Simulation summary

ordered Cd0.2Zn0.8Se (space group No. 160), vacancy on the Zn sublattice (V_Zn), 3a site at (0, 0, 0.4); r²SCAN with HSE06 band edges (remark: further charges may be stable); number of unpaired electrons per defect of charge -1: 1; number of unpaired electrons per defect of charge -2: 0.00
KLi4NbO5 (space group P-1), K vacancy; r²SCAN with HSE06 band edges (remark: further charges may be stable); number of unpaired electrons per defect of charge 0: 1; number of unpaired electrons per defect of charge -1: 0.00
SrAl2Se4 (space group Cccm), F on Se's site, site 8l at 0.24 0.92 0; r²SCAN+rVV10 with HSE06 band edges; number of unpaired electrons per defect of charge +1: 0.00; number of unpaired electrons per defect of charge 0: 1; number of unpaired electrons per defect of charge -1: 0.00
t-LaNbO4, vacancy on the Nb sublattice (V_Nb); r²SCAN with HSE06 band edges; number of unpaired electrons per defect of charge -3: 0.00; number of unpaired electrons per defect of charge -5: 0.00
xenotime YPO4 (space group No. 141), Zr dopant on an Y site (Zr_Y); r²SCAN with HSE06 band edges; number of unpaired electrons per defect of charge +1: 0.00; number of unpaired electrons per defect of charge 0: 1
Ba2(BO3)Br (space group P-3m1), Br on O's site; r²SCAN with HSE06 band edges; number of unpaired electrons per defect of charge +1: 0.00; number of unpaired electrons per defect of charge 0: 1; number of unpaired electrons per defect of charge -1: 0.00
beta-GeS2 (space group P21/c), Al on Ge's site, site 4e at 0.17 0.69 0.78; r²SCAN+rVV10 with HSE06 band edges; number of unpaired electrons per defect of charge +1: 0.00; number of unpaired electrons per defect of charge 0: 1; number of unpaired electrons per defect of charge -1: 0.00
double perovskite Ba2MgWO6 (space group No. 225), antisite Mg on the Ba sublattice (Mg_Ba); r²SCAN with HSE06 band edges; number of unpaired electrons per defect of charge +2: 0.00; number of unpaired electrons per defect of charge +1: 1; number of unpaired electrons per defect of charge 0: 0.00
As1 Na1 O9 W2 (space group No. 19), interstitial H atom (H_i); r²SCAN with HSE06 band edges (remark: further charges may be stable); number of unpaired electrons per defect of charge +1: 0.00; number of unpaired electrons per defect of charge 0: 1
Cu1 Se3 Th1 Tl1 (space group No. 63), N dopant on a Se site (N_Se), 8f (0, 0.37, 0.57); r²SCAN+rVV10 with HSE06 band edges (remark: further charges may be stable); number of unpaired electrons per defect of charge 0: 1; number of unpaired electrons per defect of charge -1: 0.00
ordered In0.125Ga0.875As (space group No. 216), Fe dopant on a Ga site (Fe_Ga), Wyckoff position 24g (0.0, 0.25, 0.25); r²SCAN with HSE06 band edges; number of unpaired electrons per defect of charge 0: 5; number of unpaired electrons per defect of charge -1: 4
La2 O5 Si1 (space group No. 14), vacancy on the O sublattice (V_O), 4e site (0.11, 0.13, 0.95); r²SCAN with HSE06 band edges (remark: further charges may be stable); number of unpaired electrons per defect of charge +2: 0.00; number of unpaired electrons per defect of charge +1: 1; number of unpaired electrons per defect of charge 0: 0.00; number of unpaired electrons per defect of charge -1: 1
2-MnP4, vacancy on the Mn sublattice (V_Mn); r²SCAN with HSE06 band edges (remark: further charges may be stable); number of unpaired electrons per defect of charge -1: 0.00; number of unpaired electrons per defect of charge -2: 1
β-FeSi2, C dopant on a Si site (C_Si), Wyckoff position 16g (0.13, 0.04, 0.73); r²SCAN with HSE06 band edges; number of unpaired electrons per defect of charge +1: 1; number of unpaired electrons per defect of charge 0: 0.00; number of unpaired electrons per defect of charge -1: 1
C14H14Cl2N4Zn (space group No. 4), Se dopant on a Cl site (Se_Cl), 2a site at (0.39, 0.02, 0.13); r²SCAN+rVV10 with HSE06 band edges; number of unpaired electrons per defect of charge +1: 0.00; number of unpaired electrons per defect of charge 0: 1; number of unpaired electrons per defect of charge -1: 0.00
Ag1 Bi3 O10 P2 (space group No. 1), antisite Ag on the Bi sublattice (Ag_Bi), 1a site at (0.18, 0.59, 0.07); r²SCAN with HSE06 band edges (remark: further charges may be stable); number of unpaired electrons per defect of charge -1: 1; number of unpaired electrons per defect of charge -2: 0.00
MgGaF5 (space group C2221), Si on Ga's site; r²SCAN with HSE06 band edges (remark: further charges may be stable); number of unpaired electrons per defect of charge +1: 0.00; number of unpaired electrons per defect of charge 0: 1
AgAlSeS (space group Cc), N on S's site; r²SCAN with HSE06 band edges (remark: further charges may be stable); number of unpaired electrons per defect of charge 0: 1; number of unpaired electrons per defect of charge -1: 0.00
CuInSiS4 (space group I-4), Cu on In's site; r²SCAN with HSE06 band edges; number of unpaired electrons per defect of charge 0: 2; number of unpaired electrons per defect of charge -1: 1; number of unpaired electrons per defect of charge -2: 0.00
Ge1 O4 Ti1 (space group No. 65), antisite Ge on the Ti sublattice (Ge_Ti); r²SCAN with HSE06 band edges; number of unpaired electrons per defect of charge +1: 1; number of unpaired electrons per defect of charge 0: 0.00
F4 O1 W1 (space group No. 79), N dopant on an O site (N_O); r²SCAN+rVV10 with HSE06 band edges (remark: further charges may be stable); number of unpaired electrons per defect of charge +3: 0.00; number of unpaired electrons per defect of charge +1: 2; number of unpaired electrons per defect of charge 0: 1; number of unpaired electrons per defect of charge -1: 0.00
columbite-type ZnV2O6, interstitial H atom (H_i); r²SCAN with HSE06 band edges; number of unpaired electrons per defect of charge +1: 0.00; number of unpaired electrons per defect of charge 0: 1
ZnSc2O4 (space group Fd-3m), N on O's site; r²SCAN with HSE06 band edges; number of unpaired electrons per defect of charge +1: 2; number of unpaired electrons per defect of charge 0: 1; number of unpaired electrons per defect of charge -1: 0.00
SrBe3O4 (space group P-62c), O vacancy, site 2d at 2/3 1/3 0.25; r²SCAN with HSE06 band edges (remark: further charges may be stable); number of unpaired electrons per defect of charge +2: 0.00; number of unpaired electrons per defect of charge +1: 1; number of unpaired electrons per defect of charge 0: 0.00